Computed values

Formula; Symmetry; Method; Result
Rh2CoGa; P4/mmm; r2SCAN; "energy above hull 48 meV/atom; cohesive energy 4.96 eV/atom; states at Fermi level 0.59 per eV per atom; unenhanced Sommerfeld coefficient 5.56 mJ/(mol K²); density 10.55 g/cm³"
CeNi5Si2; Immm; r2SCAN; "energy above hull 59 meV/atom; cohesive energy 5.12 eV/atom; states at Fermi level 0.76 per eV per atom; unenhanced Sommerfeld coefficient 14.32 mJ/(mol K²); density 7.54 g/cm³"
Mn3Au7; C2/m; r2SCAN; "energy above hull 44 meV/atom; cohesive energy 3.59 eV/atom; states at Fermi level 0.37 per eV per atom; unenhanced Sommerfeld coefficient 8.8 mJ/(mol K²); density 15.16 g/cm³; formation energy with spin-orbit coupling -0.244 eV/atom"
Sr2Cu2O5; Pbam; r2SCAN; "energy above hull 55 meV/atom; cohesive energy 4.61 eV/atom; states at Fermi level 0.24 per eV per atom; unenhanced Sommerfeld coefficient 4.95 mJ/(mol K²); density 5.75 g/cm³"